Crystal & Space group & Theory & Result \\
\hline
Mo$_{4}$ZnGaC$_{2}$ & P-6m2 & r²SCAN & cell volume V (8 atoms) 105.5 Å³ \\
SnGeSi14 & P-42m & GGA-PBE & cell volume V (16 atoms) 343.0 Å³; volume per atom 21.44 Å³ \\
HfAu$_{6}$In & C2/m & r²SCAN & cell volume V (16 atoms) 291.0 Å³; volume per atom 18.19 Å³ \\
Y$_{2}$CF$_{2}$ & R-3m & r²SCAN & cell volume V (hexagonal axes) 449.1 Å³; number of atoms in the cell 30 \\
zeta-Nb$_{4}$C$_{3}$ & - & MEAM (force field) & cell volume V (hexagonal axes, 21 atoms) 270.8 Å³ \\
V$_{3}$GaC$_{2}$ & P6$_{3}$/mmc & r²SCAN+SOC & cell volume V (Z = 2) 129.9 Å³ \\
ScTiN$_{2}$ & R-3m & r²SCAN & cell volume V (hexagonal axes, Z = 3) 124.1 Å³; volume per atom 10.34 Å³ \\
MgCdZn$_{4}$S$_{6}$ & Cm & HSE & cell volume V (Z = 2) 510.5 Å³ \\